First-principles data

1. PNO in I212121, -0.8% uniaxial strain along [100]: GGA-PBEsol strain energy per atom 0.228 meV atom⁻¹, longitudinal stress in uniaxial tension (+) or compression (−) -0.724 GPa